compound  symmetry  case  method  result
CuAlS2  P-4m2  interstitial H  r2SCAN with HSE06 band edges  (+1/−1) transition level above the valence band 1.10 eV; (+1/−1) transition level below the conduction band 1.65 eV
Pd9Fe2Mn  P4/mmm  -  r2SCAN  shear modulus 68.9 GPa; E-modulus 183 GPa; Poisson's ratio σ 0.33; ρ 10.7 g/cm³; incompressibility K 179 GPa; universal elastic anisotropy index 0.80
Ba2Pd6InSb  R-3m  -  r2SCAN  450 nm reflectance 49 %; 550 nm reflectance 50 %; 633 nm reflectance 51 %; 650 nm reflectance 50 %
CoCuO3  R-3  at 600 K  r2SCAN+U  phonon thermal conductivity in the a direction inside one 100 nm grain 9.4 W m⁻¹ K⁻¹; intragranular κ_lat along the b axis (grain size 100 nm) 9.4 W m⁻¹ K⁻¹; κ_L ∥ c (within one 100 nm grain) 9.8 W m⁻¹ K⁻¹